When Ra2MnCl6 in No. 14 is calculated with r²SCAN+U+rVV10, the principal component of the electric field gradient at the radium site is 7.38 ×10²¹ V/m², the asymmetry parameter of the electric field gradient at Ra is 0.78, the principal component of the electric field gradient at the manganese site is 2.05 ×10²¹ V/m², the asymmetry parameter of the electric field gradient at Mn is 0.62, the modulus of the manganese nuclear quadrupole coupling e²Qq/h is 16.3 MHz and the highest Mn NQR frequency is 4.61 MHz.